formula & space group & system & method & calculated band gap [eV] \\
\hline
Sr3Ni2H9 & P-3m1 & - & r2SCAN meta-GGA & 0.00 \\
C1 N4 Si2 & Aea2 & ε_biax = -0.5% in the (001) plane & HSE06 hybrid DFT & 5.81 \\
F2 Mo1 O1 & Immm & - & HSE06 hybrid DFT & 0.00 \\
Cu1 Rb2 S2 & Immm & - & r2SCAN+rVV10 & 0.38 \\
Ge1 Si1 Y1 & P63/mmc & - & HSE06 hybrid DFT & 0.00 \\
Eu1 La2 Pb3 Pt2 Rh1 & Amm2 & - & r2SCAN meta-GGA & 0.00 \\
Ni1 Sc2 Si2 & P4/mbm & - & HSE06 hybrid DFT & 0.00 \\
Hf2TiSnS4Se4 & C2/m & - & optB88-vdW & 0.00 \\